Simulation summary

With hybrid DFT (HSE06), we obtain for GeSnO3 (space group #221) a unit cell volume of 64.17 Å³, a number of formula units Z of 1 and a volume per atom of 12.83 Å³.

With DFT (r2SCAN), we obtain for CaTiSe2 (space group P21/m) a unit cell volume (Z = 20) of 1804 Å³.

With r2SCAN+rVV10, we obtain for RbTlTe (space group #11) a unit cell volume (Z = 2) of 239.4 Å³.

With DFT (r2SCAN), we obtain for Ag2CO3 (space group #11) a unit cell volume (12 atoms) of 150.1 Å³ and a volume per atom of 12.51 Å³.